Simulation summary

Q: What does r2SCAN+rVV10 give for Rb2AgAuI6 (space group C2/m, monoclinic)?
A: The conventional cell volume is 782.2 Å³ and the number of atoms in the cell is 20.

Q: What does HSE12s give for LiMoOsIn (space group F-43m, cubic)?
A: The conventional cell volume is 238.9 Å³ and the number of formula units Z is 4.

Q: What does HSE06 give for Rb2LiAlH6 (space group Fm-3m, cubic)?
A: The conventional cell volume (Z = 4) is 524.6 Å³.

Q: What does PET-OMat-S (machine-learned potential) give for Mg4SSe2Te (space group R3m)?
A: The conventional cell volume (hexagonal axes) is 664.7 Å³ and the number of formula units Z is 3.

Q: What does PET-OMat-S (machine-learned potential) give for LuIr (space group P6_3/mmc, hexagonal)?
A: The conventional cell volume (4 atoms) is 87.70 Å³ and the volume per atom is 21.92 Å³.

Task: estimate the PBEsol result for alpha-NiS (space group P6_3/mmc, hexagonal).
Answer: conventional cell volume 50.96 Å³, number of atoms in the cell 4 and volume per atom 12.74 Å³

Q: What does r2SCAN+U give for K4Mg3VF12 (space group Im-3m, cubic)?
A: The conventional cell volume is 519.6 Å³, the number of formula units Z is 2 and the volume per atom is 12.99 Å³.

Q: What does rVV10 give for In2Ga2Te3Se3 (space group Cm, monoclinic)?
A: The conventional cell volume is 600.5 Å³, the number of atoms in the cell is 20 and the volume per atom is 30.03 Å³.